First-principles data

Within hybrid DFT (HSE06), GaIn2La3 (P-3m1) (-1.5% axial strain in the [11-20] direction) is found to have a near-Fermi-level density of states (DOS, window half-width ≈ 0.2 eV) of 0.338 states/eV per atom, an energy difference ΔE with respect to the unstrained lattice of 1.457 meV/atom and a uniaxial stress (tension positive) of -1.081 GPa. RhTa (Pmma) (using the MoRh cell parameters) was studied in PBEsol+SOC, where its near-Fermi-level density of states (DOS, window half-width ≈ 0.2 eV) equals 0.869 states/eV per atom and its mean magnitude of the group velocity on the Fermi surface equals 4.297 10⁵ m/s. In6SnNi2Pd (Pm) was studied in SG4, where its near-Fermi-level density of states (DOS, window half-width ≈ 0.2 eV) equals 0.397 states/eV per atom. Within HSEsol, RhRuZrAg (F-43m) (using the MgZrRuRh cell parameters) is found to have a near-Fermi-level density of states (DOS, window half-width ≈ 0.2 eV) of 0.824 states/eV per atom and a mean magnitude of the group velocity on the Fermi surface of 3.689 10⁵ m/s. Within DFT (PBEsol), a (001) film of BiPdMg4 (film thickness ~10 Å, plane indexed on the ordered lattice) is found to have a near-Fermi-level density of states (DOS, window half-width ≈ 0.2 eV) of 0.340 states/eV per atom. Within DFT (PBEsol), PdAuIn2 (P4/mmm) is found to have a near-Fermi-level density of states (DOS, window half-width ≈ 0.2 eV) of 0.282 states/eV per atom, a mean magnitude of the group velocity on the Fermi surface of 9.934 10⁵ m/s, a GH of 15.32 GPa, a Hill-averaged Young's modulus of 44.00 GPa, an elastic stiffness c11 of 126.0 GPa and an elastic stiffness c12 of 106.0 GPa. Within WC, AlInTi2C (P4/mmm) (using the Sc2InAlC cell parameters) is found to have a near-Fermi-level density of states (DOS, window half-width ≈ 0.2 eV) of 1.011 states/eV per atom. Within SG4, ZnIr2Sc2 (Immm) is found to have a near-Fermi-level density of states (DOS, window half-width ≈ 0.2 eV) of 0.536 states/eV per atom. Within DFT (LDA), Cr3Ta2 (I4/mmm) is found to have a near-Fermi-level density of states (DOS, window half-width ≈ 0.2 eV) of 0.696 states/eV per atom. Within DFT (PBEsol), a (001)-oriented Nb2Hf3C3N2 surface (I4/mmm) (11.3 Å thick film) is found to have a near-Fermi-level density of states (DOS, window half-width ≈ 0.2 eV) of 0.343 states/eV per atom. Within DFT (LDA), TiV2Se4Te2 (P-6m2) (remark: doubtful: the smearing may have much effect on the result) is found to have a near-Fermi-level density of states (DOS, window half-width ≈ 0.2 eV) of 0.867 states/eV per atom, a spin polarization ratio near the Fermi energy of -21.84 % and a max. atomic spin moment ms of 0.499 μB. Within hybrid DFT (HSE06), Ni3Pt2B2 (C2/m) is found to have a near-Fermi-level density of states (DOS, window half-width ≈ 0.2 eV) of 0.297 states/eV per atom. RuPd3Ge2Si2 (P4mm) was studied in DFT (PBEsol), where its near-Fermi-level density of states (DOS, window half-width ≈ 0.2 eV) equals 0.255 states/eV per atom, its spin polarization ratio near the Fermi energy equals 20.81 % and its max. atomic spin moment ms equals 0.450 μB. Within BEEF-vdW, Zr5NbAu2 (P-4m2) is found to have a near-Fermi-level density of states (DOS, window half-width ≈ 0.2 eV) of 0.977 states/eV per atom. AgPdY2 (P4/mmm) (+2% biaxial strain parallel to (110)) was studied in r2SCAN+SOC, where its near-Fermi-level density of states (DOS, window half-width ≈ 0.2 eV) equals 0.721 states/eV per atom and its half-trace of the in-plane stress tensor (compression negative) equals 2.120 GPa. AgNi5Se (P4/mmm) (using the Pd5AgSe cell parameters) was studied in HISS, where its near-Fermi-level density of states (DOS, window half-width ≈ 0.2 eV) equals 0.725 states/eV per atom.